First-principles data

Within r²SCAN+rVV10, Bi3Ba5O [#140] is found to have a conventional cell volume of 1380 Å³ and a number of atoms in the cell of 36.
CaAgSn2Te4 [P2/m] was studied in r²SCAN+rVV10, where its conventional cell volume (Z = 1) equals 238.6 Å³.
CaCu5-type Co5Y was studied in SevenNet-0 (machine-learned potential), where its conventional cell volume equals 83.08 Å³ and its number of atoms in the cell equals 6.
RbPuTe2 [R-3m] was studied in r²SCAN+rVV10, where its conventional cell volume (hexagonal axes) equals 463.2 Å³ and its number of formula units Z equals 3.
Within PET-MAD-S 1.6 (machine-learned potential), HgCd4S4Te [#8] is found to have a conventional cell volume of 543.6 Å³, a number of formula units Z of 2 and a volume per atom of 27.18 Å³.
Al2Hf3 [#136] was studied in r2SCAN, where its conventional cell volume equals 391.4 Å³ and its number of formula units Z equals 4.
InSr2Li3O4 [#160] was studied in r2SCAN, where its conventional cell volume (hexagonal axes, 30 atoms) equals 437.4 Å³ and its volume per atom equals 14.58 Å³.
AuF2 [#64] was studied in r²SCAN+D4, where its conventional cell volume equals 183.0 Å³ and its number of formula units Z equals 4.
CsN3·H2O [#62] was studied in r2SCAN, where its conventional cell volume (Z = 4) equals 499.5 Å³.
Al4NP3 [#160] was studied in GFN1-xTB (tight binding), where its conventional cell volume (hexagonal axes, 24 atoms) equals 465.7 Å³.
Ru4CrV5 [#123] was studied in MACE-MPA-0 (machine-learned potential), where its conventional cell volume (10 atoms) equals 133.9 Å³.
Y6SbTe3S2 [C2/m] was studied in r²SCAN+rVV10, where its conventional cell volume (Z = 2) equals 631.2 Å³ and its volume per atom equals 26.30 Å³.